DFT results

When Ba₄Nb₂₅O₄₀ (barium niobium oxide) (P2/m, #10) is calculated with r2SCAN meta-GGA, the volume is 13.1 Å³/atom. When Zn₂CuBS₄ (I4̄, #82) is calculated with HSEsol, the volume is 16.4 Å³/atom. When the (10-1) surface of LaY5Sb6 (C2/m) (ending in LaY5Sb6 over LaY5Sb6) is calculated with r2SCAN+rVV10, the tensile surface stress averaged over directions is 1.1 N/m. We ran r2SCAN meta-GGA on Sc₃Si₂Se (Pmmn, #59) and found that its volume is 18.8 Å³/atom. We ran SevenNet-l3i5 (machine-learned potential) on Y2FePt3Si4 (P-4m2) and found that its elastic constant C44 is 45.62 GPa, its Poisson's ratio (Hill average) is 0.376, its longitudinal speed of sound in a polycrystal is 4.751 km/s, its transverse speed of sound in a polycrystal is 2.117 km/s and its elastic Debye temperature is 278.2 K. We ran HSE06 hybrid DFT on a (101̄1)-oriented surface of W-Rh compound WRh₃ (P6₃/mmc, #194) (d_slab = 6.4 Å) and found that its calculated band gap is 0.00 eV. When Al₂ZnSe₂S₂ (C2, #5) is calculated with r2SCAN meta-GGA (remark: without LO-TO splitting), the highest zone-center phonon frequency is 433 cm-1. When BeCu₂SnTe₄ (beryllium copper tin telluride) (I4̄, #82) (under uniaxial strain of -0.8% in the [100] direction) is calculated with r2SCAN meta-GGA, the lowest optical phonon at the zone centre (negative if imaginary) is 59.50 cm⁻¹. We ran rSCAN on Cs₂KTiF₆ (cesium potassium titanium fluoride) (Fm3̄m, #225) (remark: doubtful: the cells may be in different spin or electronic states, so their differences needn't come from the stated change) and found that its density of states within about 0.2 eV of the Fermi level is 0.827 states/eV per atom. We ran r2SCAN+U+rVV10 on TlAgFe₂I₈ (thallium silver iron iodide) (C2/m, #12) and found that its net magnetic moment is 0.00 μB/atom. We ran r2SCAN meta-GGA on Sn5S2SeTe2 (R-3m) (-0.8% biaxial strain in the (0001) plane) and found that its lattice constant a is 4.270 Å, its lattice constant c is 52.78 Å, its density is 5.930 g/cm³, its mean distance to the nearest neighbour is 2.996 Å, its shortest distance from Sn to its first shell of neighbours is 2.928 Å and its longest distance from Sn to its first shell of neighbours is 3.144 Å. When La interstitial migration in yttrium oxide fluoride (YOF) (R3̄m, #166) (rhombohedral, 3+ charge state) is calculated with r2SCAN meta-GGA (remark: In r2SCAN the search met a form with two or more host atoms on other elements' sites, 3.7 eV under the path's top), the migration barrier (within the (0 0 1) plane) is 3.83 eV and the upper bound on the migration barrier (in all three dimensions) is 4.18 eV. When Cr₂S₂IBr (Pmm2, #25) is calculated with r2SCAN+rVV10 shifted to the HSE06 gap, the calculated onset above band gap is 0.10 eV, the onset of direct absorption at 10 per μm is 1.82 eV, the direct absorption at 589 nm is 7.5 per μm and the efficiency of an ideal solar cell 0.5 μm thick by direct absorption is 28.2 %. When MgTi4Ni5 (P4/mmm) is calculated with r2SCAN meta-GGA (remark: metallic, and in good metals electrons carry most of the heat), the bulk over shear modulus is 3.29, the longitudinal sound speed is 5.60 km/s, the transverse sound speed is 2.60 km/s, the mean sound speed is 2.93 km/s, the Debye temperature is 366 K and the minimum lattice thermal conductivity is 1.1 W/(m K). We ran r2SCAN meta-GGA on a random alloy of Mn0.25Ti0.75B (Pnma) and found that its volume is 10.1 Å³/atom. We ran r2SCAN+rVV10 on RhZr₂Te₄ (rhodium zirconium telluride) (C2/m, #12) and found that its interband ε2 (0.5 eV) is 49, its interband ε2 (0.75 eV) is 38, its interband ε2 (1 eV) is 26, its interband ε2 (1.25 eV) is 21, its interband ε2 (1.5 eV) is 17 and its interband ε2 (2 eV) is 12. We ran r2SCAN+U on MgMn₃F₈ (magnesium manganese fluoride) (Pm3̄m, #221) and found that its field gradient Vzz (Mg) is 0.00 ×10²¹ V/m², its field gradient Vzz (Mn) is 0.62 ×10²¹ V/m², its field gradient's asymmetry (Mn) is 0.00, its quadrupole coupling size (Mn) is 4.93 MHz, its highest NQR line (Mn) is 1.48 MHz and its field gradient Vzz (F) is 0.14 ×10²¹ V/m². When the Ta-Co compound Ta₄Co₃ (P6/mmm, #191) is calculated with r2SCAN+rVV10, the bulk modulus is 223 GPa. When the Ag-Sn compound Ag₅Sn₂ (P1̄, #2) is calculated with PET-MAD-S 1.6 (machine-learned potential), the bulk modulus is 71 GPa. We ran r2SCAN meta-GGA on the Fe-Ir-Ga compound Fe₄IrGa (P4/mmm, #123) and found that its field gradient Vzz (Ga) is -2.34 ×10²¹ V/m², its field gradient's asymmetry (Ga) is 0.00, its quadrupole coupling size (Ga) is 9.66 MHz and its highest NQR line (Ga) is 4.83 MHz. We ran r2SCAN with HSE06 band edges on a F vacancy defect in apatite-type strontium vanadate fluoride (remark: further charges may be stable) and found that its zero phonon line (hole capture at charge 0) is 4.69 eV, its relaxation energy (hole capture at charge 0) is 0.52 eV, its mean phonon energy (hole capture at charge 0) is 83 meV, its lower bound on the Huang Rhys factor (hole capture at charge 0) is 6.2, its classical barrier to nonradiative capture (hole capture at charge 0) is 8.45 eV and its emission peak if radiative (hole capture at charge 0) is 4.18 eV. When GaScTeO₆ (P3̄1c, #163) is calculated with r2SCAN meta-GGA, the field gradient Vzz (Sc) is -0.56 ×10²¹ V/m², the field gradient's asymmetry (Sc) is 0.00, the quadrupole coupling size (Sc) is 2.98 MHz, the highest NQR line (Sc) is 0.638 MHz, the field gradient Vzz (Ga) is 2.11 ×10²¹ V/m² and the field gradient's asymmetry (Ga) is 0.00. When the Ce-Co-Cd compound CeCoCd (Cmcm, #63) is calculated with r2SCAN meta-GGA, the unscreened plasma energy of free electrons is 3.60 eV, the least unscreened plasma energy over polarisations is 1.36 eV, the lowest plasmon is 13.09 eV, the sunlight absorbed by an opaque piece is 39 %, the daylight through a 10 nm film is 15 % and the width of hyperbolic range is 0.12 eV. When beta-AuTi₃ (Pm3̄n, #223) is calculated with BEEF-vdW, the net magnetic moment is 0.00 μB/atom.